DFT results

Task: estimate the rev-vdW-DF2 result for a 2D sheet of indium iodide (InI) [Cmcm, orthorhombic] (3 layers).
Answer: cleavage energy 0.36 J/m2

Task: estimate the PBE+D3(BJ) result for a 2D sheet of ordered In0.5Ga0.5Se [P3m1, trigonal] (4 layers).
Answer: cleavage energy 0.31 J/m2

Task: estimate the r²SCAN+rVV10 result for a 2D sheet of tin oxide (SnO) [Pmn21, orthorhombic] (3 layers).
Answer: cleavage energy 0.38 J/m2

Task: estimate the LDA result for a 2D sheet of 3R-MoSe2 (2 layers).
Answer: cleavage energy 0.32 J/m2

Task: estimate the LDA (VWN) result for a 2D sheet of ordered Sn0.5Ge0.5S2 [P2/m, monoclinic] (2 layers) (remark: doubtful: it includes the strain energy of another functional's geometry).
Answer: cleavage energy 0.18 J/m2

Task: estimate the vdW-DF-cx result for a 2D sheet of ordered Sn0.5Ge0.5Sb2Te4 [C2/m, monoclinic] (1 layer).
Answer: cleavage energy 0.41 J/m2

Task: estimate the PET-MAD-S 1.6+D3(BJ) (machine-learned potential) result for a 2D sheet of GeS2 [P42/nmc, tetragonal] (4 layers).
Answer: cleavage energy 0.31 J/m2

Task: estimate the LDA result for a 2D sheet of MoSTe [R3m, rhombohedral] (1 layer).
Answer: cleavage energy 0.30 J/m2

Task: estimate the PBE+D3(BJ) result for a 2D sheet of ordered Ge0.5Si0.5CrTe3 [R3, rhombohedral] (4 layers).
Answer: cleavage energy 0.45 J/m2

Task: estimate the PET-MAD-S 1.6+D3(BJ) (machine-learned potential) result for a 2D sheet of Bi3SbTe6 [Pm, monoclinic] (2 layers).
Answer: cleavage energy 0.34 J/m2

Q: What does PBE+D3(BJ) give for a sheet of MoSeTe [P-3m1] (3 layers)?
A: The cleavage energy is 0.61 J/m2.

Q: What does MACE-MPA-0+D3(BJ) (machine-learned potential) give for a 2D sheet of 1T-HfSe2 (3 layers)?
A: The cleavage energy is 0.49 J/m2.

Q: What does optB88-vdW give for a 2D sheet of 1T-TiSe2 (4 layers)?
A: The cleavage energy is 0.43 J/m2.

Q: What does PET-MAD-S 1.6+D3(BJ) (machine-learned potential) give for a 2D sheet of tetradymite-type Sb2SeTe2 [R-3m, rhombohedral] (1 layer)?
A: The cleavage energy is 0.35 J/m2.

Q: What does rev-vdW-DF2 give for a 2D sheet of rhombohedral graphite (C) [R-3m, rhombohedral] (3 layers)?
A: The cleavage energy is 0.39 J/m2.

Task: estimate the PBE+D3(BJ) result for a 2D sheet of ordered Hf0.5Zr0.5S2 [P2/m, monoclinic] (2 layers).
Answer: cleavage energy 0.42 J/m2

Q: What does LDA give for a 2D sheet of tin copper oxide (SnCuO2) [P4mm, tetragonal] (3 layers)?
A: The cleavage energy is 0.30 J/m2.

Task: estimate the PBE+D3(BJ) result for a 2D sheet of NbSSe [R3m, rhombohedral] (3 layers).
Answer: cleavage energy 0.59 J/m2

Q: What does rVV10 give for a sheet of PbBr2 [P3m1] (1 layer)?
A: The cleavage energy is 0.23 J/m2.

Task: estimate the PBE+D3(BJ) result for a 2D sheet of 2H-PbI2 (2 layers).
Answer: cleavage energy 0.21 J/m2

Task: estimate the rVV10 result for a 2D sheet of lead zinc oxide (PbZnO2) [P4mm, tetragonal] (3 layers).
Answer: cleavage energy 0.61 J/m2

Task: estimate the PBE+D3(BJ) result for a 2D sheet of palladium tantalum niobium sulfide (PdTaNbS6) [Cm, monoclinic] (2 layers).
Answer: cleavage energy 0.54 J/m2

Task: estimate the MACE-MPA-0+D3(BJ) (machine-learned potential) result for a 2D sheet of ScSbSe2Te [R3m, rhombohedral] (2 layers).
Answer: cleavage energy 0.51 J/m2

Task: estimate the PBE+D3(BJ) result for a 2D sheet of Janus PtSSe (2 layers).
Answer: cleavage energy 0.71 J/m2